Q: What does r2SCAN+rVV10 with HSE06 band edges give for a Te-site vacancy in CdBeTe2 in I-42d (growth conditions giving the lowest defect formation energy) (remark: further charges may be stable)?
A: The defect formation energy at the valence band maximum (q = +2) is 0.65 eV, the defect formation energy at the valence band maximum (q = +1) is 1.58 eV, the defect formation energy at the valence band maximum (q = 0) is 1.92 eV, the defect formation energy at the valence band maximum (q = -1) is 4.05 eV, the defect formation energy at the valence band maximum (q = -2) is 5.97 eV and the defect formation energy at the valence band maximum (q = -3) is 8.86 eV.

Q: What does r2SCAN with HSE06 band edges give for Ti vacancy in Ti3GeO8 in C222 (site 4k at 0.25 0.25 0.75, in the growth that favours it most)?
A: The defect formation energy at the valence band maximum (q = +4) is 2.73 eV, the defect formation energy at the valence band maximum (q = +1) is 4.80 eV, the defect formation energy at the valence band maximum (q = 0) is 5.97 eV, the defect formation energy at the valence band maximum (q = -1) is 7.87 eV, the defect formation energy at the valence band maximum (q = -2) is 10.29 eV and the defect formation energy at the valence band maximum (q = -3) is 11.67 eV.

Q: What does r2SCAN with HSE06 band edges give for interstitial H in BaZn2(AsO4)2 in P21/c (in the growth that favours it most)?
A: The defect formation energy at the valence band maximum (q = +1) is -2.21 eV, the defect formation energy at the valence band maximum (q = 0) is 1.89 eV and the defect formation energy at the valence band maximum (q = -1) is 5.25 eV.

Task: estimate the r2SCAN with HSE06 band edges result for a Mg atom occupying a Cu lattice site in Ca2CuZn2P3 in P63/mmc (growth conditions giving the lowest defect formation energy).
Answer: defect formation energy at the valence band maximum (q = +1) 1.18 eV and defect formation energy at the valence band maximum (q = 0) 2.04 eV